Simulation summary

r2SCAN+rVV10 predicts that CsLiPt₈Cd₂In₁₃ [#129] has a volume of the conventional unit cell of 1090 Å³ and a number of formula units Z of 2. PBEsol predicts that LaCrGe3 [P63/mmc] has a volume of the conventional unit cell (10 atoms) of 184.1 Å³ and a volume per atom of 18.41 Å³. r2SCAN+rVV10 gives intermetallic Na₈Cd [#139] a volume of the conventional unit cell of 600.7 Å³ and a number of atoms in the cell of 18. r2SCAN gives CmB₃C₃ [#223] a volume of the conventional unit cell (14 atoms) of 114.5 Å³.